First-principles data

Crystal	Symmetry	Functional	Remark	Result
gallium germanium telluride	No. 166	r²SCAN + SOC	The undoped crystal's own electrons and holes change the coefficient by 10 μV/K or more up to 10¹⁸ per cm³ at 600 K and up to 10¹⁹ at 900 K, and the second set's often at heavier doping and lower temperature too. Those values, of which some even have their sign reversed, hang on the gap, and on giving electrons and holes the same relaxation time. r2SCAN usually makes a gap too narrow. HSE06 gives these bands a gap of 0.80 eV	σaa/τ at zero doping and T = 300 K 0.00012 ×10¹⁸ per Ω m s; σaa/τ at zero doping and T = 600 K 0.041 ×10¹⁸ per Ω m s; σaa/τ at zero doping and T = 900 K 0.37 ×10¹⁸ per Ω m s; conductivity-to-relaxation-time ratio (undoped, c direction, 300 K) 0.00027 ×10¹⁸ per Ω m s; conductivity-to-relaxation-time ratio (undoped, c direction, 600 K) 0.083 ×10¹⁸ per Ω m s; conductivity-to-relaxation-time ratio (undoped, c direction, 900 K) 0.68 ×10¹⁸ per Ω m s
Bi2Se6Sn3	No. 162	r²SCAN-L	-	average volume per atom 30 Å^3/atom
Ag2Cr3S8Sb	No. 166	r²SCAN	-	B0 83 GPa
CaLaPtZn	No. 38	r²SCAN	-	R(450 nm) 44 %; R(550 nm) 49 %; R(633 nm) 64 %; R(650 nm) 66 %